DFT results

Formula; Space group; System; Functional; Remark; Result
MgGa2SiN4; I-42m; -; r2SCAN+U, scaled to measurement; -; photoluminescence (PL) emission energy of divalent manganese from r2SCAN with a Hubbard U correction 1.98 eV
Zn5Se4S; R3m; neutral Se vacancy, site 3a at 0 0 0.15, Se-rich; r2SCAN; -; formation enthalpy 3.84 eV
BaP3; P21/c; -; r2SCAN+rVV10; -; "per-axis rms displacement of Ba atoms from equilibrium at 298 K 0.111 Å; per-axis rms displacement of P atoms from equilibrium at 298 K 0.102 Å"
Ce3Pt4; R-3; -; r2SCAN; -; D(E_F) 1.30 per eV per atom
LaAl3C3; P63mc; -; HSE06; -; "calculated E_g^dir 0.81 eV; bandgap calculated with spin–orbit coupling (SOC) 0.47 eV"
glassy Si–O (33.3 at.% Si and 66.7 at.% O); -; Ni incorporated on the Si site, mean over sites; HSE06; "this method failed its lab check; a learned potential made the glass; HSE06 spreads holes too much in silica; only 3 of 6 sites gave a value"; effective U for charge state -1 3.15 eV
AsS2; C2; -; rVV10; -; average volume per atom 23.7 Å^3/atom
BaTa2S6; C2/m; -1% biaxial strain in the (100) plane; r2SCAN; -; "harmonic average of the effective mass of holes over crystal directions 0.583 m0; elastic strain energy 1.610 meV atom⁻¹; mean in-plane stress (negative in compression) -0.891 GPa"
Nd4MnOSe6; P63mc; at 300 K; r2SCAN; -; "lattice heat conductivity 0.53 W/m-K; isotopically pure lattice thermal conductivity 0.54 W/m-K; κ_L at 100 nm grain size 0.50 W/m-K; phononic thermal diffusivity 0.32 mm²/s; C_V per unit volume 1.66 MJ/(m³ K); heat-capacity-weighted anharmonic phonon linewidth as a percentage of frequency 5.5"
Ta2NbWSe8; Pmm2; -; TM; -; electronic DOS in a window of about ±0.4 eV centered on the Fermi energy 0.568 states/eV per atom
K4Na2TeO6; P21/c; -; r2SCAN; -; "per-axis rms displacement of K atoms from equilibrium at 298 K 0.126 Å; per-axis rms displacement of Na atoms from equilibrium at 298 K 0.137 Å; per-axis rms displacement of Te atoms from equilibrium at 298 K 0.072 Å; per-axis rms displacement of O atoms from equilibrium at 298 K 0.102 Å"
Rb3Sm2YTe6; C2/m; -; HSE06; 4f levels left out; calculated E_g 1.93 eV